Pb2SSe (R-3m) by PBEsol -> unit-cell volume (hexagonal axes, 12 atoms) 323.5 Å³, volume per atom 26.96 Å³